{"formula": "zinc silicon nitride", "sg": "R3m", "xc": "PET-OMat-S+D3(BJ) (machine-learned potential)", "volume of the unit cell (hexagonal axes, Z = 3) [Å³]": 125.9}
{"formula": "V8AlN9", "sg": "R-3m", "xc": "r2SCAN meta-GGA", "volume of the unit cell (hexagonal axes, Z = 6) [Å³]": 912.6, "volume per atom [Å³]": 8.450}
{"formula": "Re2Y", "sg": "P63/mmc", "xc": "r2SCAN meta-GGA", "volume of the unit cell (12 atoms) [Å³]": 222.8, "volume per atom [Å³]": 18.57}
{"formula": "La8As5S3", "sg": "R-3m", "xc": "r2SCAN+D3(BJ)-ATM", "volume of the unit cell (hexagonal axes, 48 atoms) [Å³]": 1338, "volume per atom [Å³]": 27.87}
{"formula": "face-centered cubic lithium metal", "xc": "rVV10", "volume of the unit cell (4 atoms) [Å³]": 78.43}
{"formula": "silver chromium diselenide", "sg": "Fd-3m", "xc": "r2SCAN meta-GGA", "volume of the unit cell [Å³]": 1267, "number of formula units Z": 16, "volume per atom [Å³]": 19.80}
{"formula": "Zr3S2Se2Te2", "sg": "P3m1", "xc": "rVV10", "volume of the unit cell (Z = 1) [Å³]": 241.3, "volume per atom [Å³]": 26.81}
{"formula": "Al3Ga2P2As3", "sg": "Imm2", "xc": "GFN1-xTB (tight binding)", "volume of the unit cell [Å³]": 443.1, "number of formula units Z": 2, "volume per atom [Å³]": 22.16}
{"formula": "InLaSr2Se4", "sg": "P2/m", "xc": "r2SCAN+rVV10", "volume of the unit cell [Å³]": 243.6, "number of atoms in the cell": 8, "volume per atom [Å³]": 30.45}
{"formula": "Sn4InAs5", "sg": "R3m", "xc": "r2SCAN+rVV10", "volume of the unit cell (hexagonal axes) [Å³]": 965.4, "number of atoms in the cell": 30}
{"formula": "Ni8Cu3In4Sn4", "sg": "Amm2", "xc": "r2SCAN meta-GGA", "volume of the unit cell [Å³]": 598.5, "number of atoms in the cell": 38}
{"formula": "calcium chloride", "sg": "Pnma", "xc": "DFT (PBEsol)", "volume of the unit cell [Å³]": 348.3, "number of formula units Z": 4, "volume per atom [Å³]": 29.03}
{"formula": "SnInCaH", "sg": "P3m1", "xc": "HSE06 hybrid DFT", "volume of the unit cell [Å³]": 92.45, "number of formula units Z": 1}
{"formula": "Ta3Zr3CN2", "sg": "P3m1", "xc": "DFT (PBEsol)", "volume of the unit cell (9 atoms) [Å³]": 131.3}
{"formula": "GeSn2C2", "sg": "R3m", "xc": "DFT-LDA", "volume of the unit cell (hexagonal axes, Z = 6) [Å³]": 500.0, "volume per atom [Å³]": 16.67}
{"formula": "zinc-blende MgSe", "sg": "F-43m", "xc": "MACE-MPA-0 (machine-learned potential)", "volume of the unit cell [Å³]": 216.7, "number of formula units Z": 4, "volume per atom [Å³]": 27.09}
{"formula": "PrAuSn", "sg": "P63mc", "xc": "optPBE-vdW", "volume of the unit cell [Å³]": 155.6, "number of formula units Z": 2}
{"formula": "Co3PO4F3", "sg": "R3", "xc": "MACE-MPA-0 (machine-learned potential)", "remark": "doubtful: it relaxed to a cell whose proportions differ from the given one's by over 8%", "volume of the unit cell (hexagonal axes, Z = 3) [Å³]": 539.8, "volume per atom [Å³]": 16.36}
{"formula": "double perovskite ReLa2LiO6", "xc": "HSE06 hybrid DFT", "volume of the unit cell [Å³]": 250.8, "number of formula units Z": 2}
{"formula": "ordered Co2Hf0.5Zr0.5Si1.5Ge0.5", "sg": "Amm2", "xc": "DFT (PBE)", "volume of the unit cell [Å³]": 277.4, "number of atoms in the cell": 20}
{"formula": "tellurium", "sg": "P3121", "xc": "r2SCAN meta-GGA", "volume of the unit cell (3 atoms) [Å³]": 108.5}
{"formula": "ordered Sc0.25Ga0.25Al0.5N", "sg": "P-42m", "xc": "DFT (PBEsol)", "volume of the unit cell (8 atoms) [Å³]": 92.84}
{"formula": "tantalum monoboride", "sg": "Fm-3m", "xc": "r2SCAN+rVV10", "volume of the unit cell (8 atoms) [Å³]": 95.76}
{"formula": "Cs6MgTl6Sn6", "sg": "R-3", "xc": "r2SCAN meta-GGA", "volume of the unit cell (hexagonal axes, Z = 3) [Å³]": 2380}
{"formula": "Ge11Si", "sg": "P3m1", "xc": "r2SCAN+D3(BJ)", "volume of the unit cell (12 atoms) [Å³]": 268.4}
{"formula": "In2Ag4La", "sg": "I4/mmm", "xc": "vdW-DF2", "volume of the unit cell [Å³]": 347.6, "number of atoms in the cell": 14}
{"formula": "rock-salt mercury sulfide", "xc": "DFT (PBEsol)", "remark": "doubtful", "volume of the unit cell [Å³]": 163.5, "number of formula units Z": 4}
{"formula": "Ag2Te2S", "sg": "C2/m", "xc": "HSE06 hybrid DFT", "volume of the unit cell (20 atoms) [Å³]": 551.7}
{"formula": "V2FeO4", "sg": "Fd-3m", "xc": "r2SCAN+U", "volume of the unit cell [Å³]": 609.3, "number of formula units Z": 8}
{"formula": "Zn2SSe", "sg": "P3m1", "xc": "Stillinger-Weber (force field)", "volume of the unit cell [Å³]": 170.6, "number of formula units Z": 2, "volume per atom [Å³]": 21.32}
{"formula": "Bi3Ba6O", "sg": "Cmc21", "xc": "r2SCAN+rVV10", "volume of the unit cell [Å³]": 1815, "number of formula units Z": 4, "volume per atom [Å³]": 45.37}
{"formula": "wurtzite CdTe", "sg": "P63mc", "xc": "DFT-LDA", "volume of the unit cell [Å³]": 134.3, "number of formula units Z": 2}